First-principles data

Q: What does r2SCAN give for a-B31C7Fe62 (remark: a learned potential made the glass)?
A: The density ρ is 6.948 g/cc, the mean number of nearest neighbours is 11.365, the mean bond distance is 2.348 Å and the energy of formation ΔE_f is 0.047 eV/atom.

Q: What does r2SCAN give for BaHfNbO6Sr (F-43m)?
A: The density ρ is 7.09 g/cc.

Q: What does r2SCAN give for the Pt-Cu-Ga compound Pt2Cu3Ga2 (R3m)?
A: The density ρ is 12.34 g/cc, the mean nearest-neighbour distance is 2.594 Å, the cell parameter a is 2.785 Å, the lattice parameter c is 43.29 Å and the average nearest-neighbor distance at the 12-coordinate Ga site is 2.687 Å.

Task: estimate the r2SCAN result for the Cr-Ga compound CrGa (P4/nmm).
Answer: density ρ 7.815 g/cc, mean nearest-neighbour distance 2.511 Å, cell parameter a 3.028 Å, lattice parameter c 5.640 Å and average nearest-neighbor distance at the 14-coordinate Ga site 2.767 Å

Task: estimate the r2SCAN result for Ba2Fe2N3 (barium iron nitride) (Cmce).
Answer: density ρ 5.57 g/cc

Task: estimate the r2SCAN+U result for InV3O9 (indium vanadium oxide) (C2/c).
Answer: density ρ 3.14 g/cc and E_hull (compound itself excluded from the hull) 3 meV atom⁻¹

Task: estimate the r2SCAN result for Hf5ZrN5 (C2/m).
Answer: density ρ 12.53 g/cc, E_hull (compound itself excluded from the hull) 49 meV atom⁻¹, cohesive energy (E_coh) 7.33 eV/atom and electronic density of states at the Fermi level N(E_F) 0.30 per eV per atom

Q: What does r2SCAN give for the Sr-Au-Cu compound SrAuCu4 (P-6m2)?
A: The density ρ is 8.786 g/cc, the mean nearest-neighbour distance is 2.628 Å, the cell parameter a is 5.368 Å, the lattice parameter c is 4.080 Å and the average nearest-neighbor distance at the 6-coordinate Au site is 2.610 Å.